Simulation summary

Cs$_{2}$Te (cesium telluride) (P4$_{2}$/mnm) was studied in r2SCAN+rVV10, where its total spin moment equals 0.00 μB/formula unit. Na8Se3S (R-3m) was studied in r2SCAN, where its net moment equals 0.00 μB/formula unit. Within PBE0, Lu$_{4}$HfO$_{8}$ (Cmc2$_{1}$) is found to have a total magnetic moment of 0.00 μB/formula unit. Within r2SCAN, LiCu$_{3}$AlSbO$_{6}$ (C2) is found to have a total magnetic moment of 0.00 μB per formula unit. Within rVV10, CePd2Al7In (Cm) (remark: another spin order may be lower) is found to have a net magnetic moment of 0.83 μB/formula unit. IrSbS3 (Pnma) was studied in HSE06+D3, where its net magnetic moment per f.u. equals 0.00 Bohr magnetons. Within SOGGA, PbRe$_{2}$O$_{6}$ (P$\bar{3}$1m) (remark: another spin order may be lower) is found to have a net magnetic moment of 1.85 μB/formula unit. Within r2SCAN+rVV10, MgP$_{3}$Te (P2$_{1}$) is found to have a net magnetic moment per f.u. of 0.00 Bohr magnetons. Within r2SCAN, Lu$_{6}$Ta$_{3}$C$_{8}$ (P$\bar{3}$1m) (remark: the magnetic order is undecided) is found to have a total magnetic moment per formula unit of 0.90 μB. Within r2SCAN, Ni$_{3}$Sn (P6$_{3}$/mmc) is found to have a magnetic moment of 0.00 μB per formula unit. Within r2SCAN, YAlAc$_{2}$O$_{6}$ (Fm$\bar{3}$m) is found to have a magnetic moment of 0.00 μB/formula unit. Within r2SCAN, Ca$_{2}$PdWO$_{6}$ (P2$_{1}$/c) is found to have a net magnetic moment of 0.00 μB per formula unit.